DFT results

Crystal; Symmetry; Method; Constant-volume heat capacity at 50 K [J/(mol K)]; Constant-volume heat capacity at 100 K [J/(mol K)]; Constant-volume heat capacity at 200 K [J/(mol K)]; Constant-volume heat capacity at 298 K [J/(mol K)]; Constant-volume heat capacity at 600 K [J/(mol K)]; Constant-volume heat capacity at 1000 K [J/(mol K)]; experiment
szomolnokite (FeSO4·H2O); No. 15; r2SCAN+U; 22.5; 56.7; 100.8; 129.6; 174.6; 196.2; -
GaPd; No. 198; r²SCAN; 17.0; 35.2; 45.4; 47.8; 49.4; 49.6; -
perovskite CrTbO3; -; r2SCAN+U; 12.5; 35.0; 73.5; 95.0; 115.5; 121.5; -
Ag2SnSiTe4; Fmm2; r2SCAN+rVV10; 106.4; 154.4; 183.2; 191.2; 197.6; 198.4; -
RhSbS; No. 198; r²SCAN; 12.9; 37.8; 60.9; 67.8; 72.9; 74.1; -
alpha-Be3N2; -; r²SCAN; 0.5; 5.5; 33.5; 62.0; 102.0; 116.0; heat capacity = 67.2 J/(mol K) (α, Mn2O3 type)
AlSnO3; P-31m; r²SCAN; 11.0; 30.5; 65.5; 88.0; 113.0; 120.0; -
NbTaBaS6; No. 143; r2SCAN+rVV10; 70.2; 124.2; 182.7; 203.4; 218.7; 222.3; -
ordered Hf0.25Ti0.75N; No. 221; r²SCAN; 3.8; 14.2; 29.6; 38.0; 46.2; 48.6; -
Sn2PdBa3O9; No. 164; r²SCAN; 63; 165; 268; 314; 356; 368; -
scheelite-type CrSrO4; -; r²SCAN; 25.2; 57.6; 92.4; 110.4; 135.0; 144.0; -
NZP-type KHf2P3O12; -; r²SCAN; 65; 142; 241; 301; 389; 425; -
YVO3; Pnma; r2SCAN+U; 10.0; 33.5; 74.5; 95.5; 116.0; 121.5; -
CaCl2·2H2O; No. 60; r2SCAN+rVV10; 41.4; 81.9; 126.9; 147.6; 172.8; 187.2; heat capacity = 172 J/(mol K) for CaCl2(H2O)2 (298 K)
petzite AuAg3Te2; -; r²SCAN; 101.4; 132.6; 145.2; 147.6; 149.4; 149.4; -
AlY2Si2; No. 71; r²SCAN; 20.0; 63.0; 101.5; 113.0; 121.5; 123.5; -